First-principles data

## MgTiON (P4/nmm)
r2SCAN results
unit cell volume (16 atoms): 150.6 Å³

## Sn2Pb5Si (Pm)
LDA results
unit cell volume (8 atoms): 269.2 Å³
volume per atom: 33.64 Å³

## ZrNbRu (I4mm)
r2SCAN+SOC results
unit-cell volume (Z = 2): 106.5 Å³
volume per atom: 17.74 Å³

## ZnRhB4C16N16 (C2/m)
r2SCAN+rVV10 results
volume of the conventional unit cell (Z = 2): 1124 Å³
volume per atom: 14.79 Å³

## ikunolite (Bi4S3) (R-3m)
SevenNet-0 (machine-learned potential) results
remark: doubtful: it relaxed to a cell whose proportions differ from the given one's by over 8%
conventional cell volume (hexagonal axes, 21 atoms): 634.2 Å³

## TlAgHgBr4 (P21/m)
r2SCAN+rVV10 results
cell volume V: 412.0 Å³
number of atoms in the cell: 14
volume per atom: 29.43 Å³

## Sn2Si6C5Ge3 (P3m1)
rev-vdW-DF2 results
conventional cell volume (Z = 1): 246.7 Å³

## Sr(ClO4)2·4H2O (P-1)
r2SCAN+rVV10 results
cell volume: 479.8 Å³
number of formula units Z: 2
volume per atom: 10.43 Å³

## Sn2PbTe3 (P6322)
r2SCAN-L results
unit cell volume (Z = 2): 408.1 Å³

## CdCu6In (P-6m2)
r2SCAN+D3(BJ) results
unit cell volume (Z = 1): 107.3 Å³

## SiGe5 (P21)
LDA results
cell volume: 232.8 Å³
number of atoms in the cell: 12

## WS3 (P6/mmm)
HSE06 results
volume of the unit cell: 327.3 Å³
number of formula units Z: 3

## SrRuN3 (Cmcm)
r2SCAN results
unit cell volume (20 atoms): 294.9 Å³

## Pb2Hg3CrO8 (P21/c)
r2SCAN+rVV10 results
unit cell volume: 906.6 Å³
number of formula units Z: 4
volume per atom: 16.19 Å³

## MgHgS2 (P3m1)
LDA results
cell volume: 93.03 Å³
number of formula units Z: 1

## CoFe8Ga3O16 (P1)
r2SCAN+U results
unit cell volume (Z = 1): 299.0 Å³

## Cs3RbAuBr3 (Amm2)
BEEF-vdW results
cell volume V: 815.0 Å³
number of formula units Z: 2

## YSeO3F (P21/c)
PBEsol results
unit cell volume: 316.8 Å³
number of atoms in the cell: 24

## Ti4B2PSe (P-6m2)
r2SCAN results
cell volume (Z = 1): 111.3 Å³

## Mg4Cu2AuGe (C2/m)
r2SCAN results
unit cell volume: 263.6 Å³
number of atoms in the cell: 16
volume per atom: 16.48 Å³

## Rb2ZrTe3 (P21/c)
r2SCAN+rVV10 results
unit cell volume (Z = 4): 911.0 Å³

## Ir4CuZnGa2 (P4/mmm)
rMS-RPBEl results
cell volume V: 107.4 Å³
number of atoms in the cell: 8

## NaZnAsO4 (I-4)
SevenNet-l3i5 (machine-learned potential) results
unit cell volume (14 atoms): 213.4 Å³

## Cs2TlIF2 (P4/mmm)
r2SCAN+rVV10 results
unit cell volume: 195.9 Å³
number of formula units Z: 1
volume per atom: 32.65 Å³

## CuMoF8 (I-4m2)
r2SCAN+U results
unit cell volume: 244.2 Å³
number of atoms in the cell: 20

## PtAg3 (Pm-3m)
SevenNet-l3i5 (machine-learned potential) results
cell volume V (4 atoms): 69.07 Å³
volume per atom: 17.27 Å³

## La2Pt4InSi3 (P-4m2)
PET-MAD-S 1.6 (machine-learned potential) results
conventional cell volume: 192.4 Å³
number of atoms in the cell: 10

## CrZr3Se8 (R-3m)
r2SCAN+rVV10 results
unit cell volume (hexagonal axes, Z = 3): 897.8 Å³

## CeSbTe (P4/nmm)
r2SCAN+rVV10 results
volume of the conventional unit cell (6 atoms): 179.2 Å³
volume per atom: 29.87 Å³

## Sr2MnHfO6 (P4/mmm)
r2SCAN+U results
unit-cell volume: 125.7 Å³
number of atoms in the cell: 10

## WPt2 (I4/mmm)
r2SCAN results
cell volume V (6 atoms): 92.04 Å³

## YFBr2 (Immm)
MACE-MPA-0+D3(BJ) (machine-learned potential) results
unit-cell volume (Z = 2): 225.4 Å³